Simulation summary

Compound	Space group	Case	Method	DD-RSH-CAM energy separation between the deepest anion vacancy level and the nearer band edge [eV]	Donor ionisation energy EC − ED calculated with DD-RSH-CAM [eV]
CdHgSSe	No. 160	S vacancy defect	the study of a defect in DD-RSH-CAM (with r2SCAN+rVV10's lattice and size correction)	0.24	0.24